| Crystal | Space group | Functional | Result |
|---|---|---|---|
| AlSc2YN4 | Pmmm | optB88-vdW | volume of the conventional unit cell 92.90 Å³; number of formula units Z 1 |
| TlAlS2 | C2/c | r2SCAN | unit cell volume (Z = 16) 1604 Å³ |
| Al5InAs3Sb3 | P3m1 | PET-OMAD-S (machine-learned potential) | conventional cell volume 322.1 Å³; number of formula units Z 1; volume per atom 26.84 Å³ |
| CoFeMn2 | Imm2 | PBEsol | volume of the unit cell 85.89 Å³; number of atoms in the cell 8 |
| LiAgO2 | C2/c | PBEsol | unit cell volume (Z = 4) 185.1 Å³ |
| LiRu7Rh4 | P-6m2 | PBEsol | volume of the conventional unit cell 160.7 Å³; number of atoms in the cell 12; volume per atom 13.39 Å³ |
| Nb2S3Te | Imm2 | PBE+D3(BJ) | volume of the unit cell 494.4 Å³; number of formula units Z 4 |
| CdHgZn2TeSe3 | Cm | Stillinger-Weber (force field) | cell volume (16 atoms) 426.9 Å³; volume per atom 26.68 Å³ |